When monoclinic Ni₄Au₂Cu₃ (C2/m) is calculated with r2SCAN meta-GGA (remark: another spin order may be lower), the magnetic moment is 1.48 μB per formula unit.
We ran HSE06 hybrid DFT on tetragonal Ag₂BeSiS₄ (I4̄) and found that its magnetic moment is 0.00 μB per formula unit.